Calculated properties

Q: What does hybrid DFT (HSE06) give for LiVTe$_{2}$ in C2/m?
A: The calculated bandgap is 0.00 eV.

Q: What does hybrid DFT (HSE06) give for Tl2ReBr2F4 in C2/m?
A: The calculated bandgap is 3.15 eV.

Task: estimate the hybrid DFT (HSE06) result for BaCe$_{2}$ZnS$_{5}$ in I4/mcm.
Answer: calculated bandgap 2.21 eV

Q: What does r2SCANh give for O'3-NaNiO2 in C2/m?
A: The calculated bandgap is 1.71 eV.

Task: estimate the r2SCAN+SOC result for BaPtGe3 in I4mm.
Answer: calculated bandgap 0.00 eV

Q: What does HSE06+D3 give for HgB$_{2}$C$_{8}$N$_{8}$ in P$\bar{3}$m1 (ε$_{biax}$ = +1.5% in the (0001) plane)?
A: The calculated bandgap is 6.53 eV.

Task: estimate the hybrid DFT (HSE06) result for Tl$_{3}$BO$_{3}$ in P6$_{3}$/m.
Answer: calculated bandgap 2.07 eV

Q: What does r2SCAN+rVV10 give for NbHSeS in R3m?
A: The calculated bandgap is 1.67 eV.

Task: estimate the PBEsol+SOC result for FePd2Cu in Fmmm.
Answer: calculated bandgap 0.00 eV

Q: What does hybrid DFT (HSE06) give for a configurationally random alloy of Sc$_{x}$Bi$_{1-x}$VO$_{4}$ (x = 0.625) in I4$_{1}$/amd?
A: The calculated bandgap is 3.71 eV.

Q: What does hybrid DFT (HSE06) give for BaSnS$_{3}$ in C2/c?
A: The calculated bandgap is 1.72 eV.

Task: estimate the optB86b-vdW result for Ni$_{5}$SnAs$_{2}$ in Immm.
Answer: calculated bandgap 0.00 eV

Q: What does r2SCAN+D3(BJ)-ATM give for a (100)-oriented Rh$_{2}$AgGa$_{2}$ surface in P4/mbm (3.5 Å thick)?
A: The calculated bandgap is 0.00 eV.

Q: What does hybrid DFT (HSE06) give for Cs₃PuNb₂O₈ in P3̄m1, no. 164?
A: The calculated bandgap is 3.52 eV.

Q: What does hybrid DFT (HSE06) give for MgAl2ZrN4 in P-3m1?
A: The calculated bandgap is 2.45 eV.

Task: estimate the r2SCAN+U result for AuCrO$_{2}$ in R$\bar{3}$m.
Answer: calculated bandgap 1.46 eV